## AlNiCoRu (F-43m)
GGA-PBEsol results
unit cell volume: 189.6 Å³
number of atoms in the cell: 16
volume per atom: 11.85 Å³

## PaCl4 (I4_1/amd)
r2SCAN+rVV10 results
cell volume (20 atoms): 525.8 Å³

## Sn2Ir2Zn (C2/m)
optPBE-vdW results
volume of the conventional unit cell: 189.5 Å³
number of atoms in the cell: 10

## Al2Ti (Immm)
GGA-PBEsol results
conventional cell volume (6 atoms): 96.74 Å³

## SnHfO4 (P2/c)
GGA-PBEsol results
volume of the unit cell: 144.4 Å³
number of formula units Z: 2

## AgBa2As (Fm-3m)
PET-MAD-S 1.6 (machine-learned potential) results
unit cell volume (16 atoms): 525.5 Å³
volume per atom: 32.84 Å³

## Na3MoO4F (Pnma)
r²SCAN results
unit cell volume (Z = 4): 531.0 Å³

## GeBiSbSe4 (I-4m2)
GGA-PBEsol results
unit cell volume: 363.6 Å³
number of formula units Z: 2

## tetragonal ZrSrO3
TM results
unit cell volume (20 atoms): 279.6 Å³

## Mn2YbSb2 (P-3m1)
r2SCAN+rVV10 results
cell volume V: 125.5 Å³
number of atoms in the cell: 5

## B33 NiTi (Cmcm)
GGA-PBE results
cell volume (8 atoms): 110.7 Å³
volume per atom: 13.84 Å³

## GaAuCa2 (Fm-3m)
HSE results
unit cell volume: 392.8 Å³
number of atoms in the cell: 16

## NiCo2Ti3 (P4/mmm)
r²SCAN results
unit cell volume: 80.10 Å³
number of formula units Z: 1

## RbScTe2 (R-3m)
r2SCAN+D3(BJ)-ATM results
volume of the unit cell (hexagonal axes): 404.2 Å³
number of atoms in the cell: 12

## ZnSeF (C2)
SevenNet-l3i5 (machine-learned potential) results
volume of the conventional unit cell: 280.6 Å³
number of atoms in the cell: 12

## V4Sr3Li2O13 (I4/mmm)
PBE+U results
unit cell volume (Z = 2): 492.8 Å³
volume per atom: 11.20 Å³

## SnIn2Se (I-42d)
HSE06+D3 results
unit-cell volume (16 atoms): 505.1 Å³

## CoCl (F-43m)
r2SCAN+rVV10 results
volume of the unit cell: 149.9 Å³
number of formula units Z: 4

## tetragonal Mn2B (I4/mcm)
r²SCAN results
unit-cell volume: 109.9 Å³
number of formula units Z: 4
volume per atom: 9.160 Å³

## Fe3OHF5 (P1)
r2SCAN+U results
unit cell volume (Z = 2): 230.0 Å³

## Ga3B5N6Sb2 (Pm)
PET-MAD-S 1.6 (machine-learned potential) results
cell volume V (16 atoms): 215.8 Å³
volume per atom: 13.48 Å³

## HgCs2SeBr6 (I4/mmm)
r2SCAN+rVV10 results
volume of the conventional unit cell: 714.2 Å³
number of formula units Z: 2
volume per atom: 35.71 Å³

## TiAgZnSn (P4mm)
GAM results
unit cell volume: 74.22 Å³
number of atoms in the cell: 4

## CuPt6Cr (Fm-3m)
GGA-PBEsol results
unit cell volume: 455.4 Å³
number of atoms in the cell: 32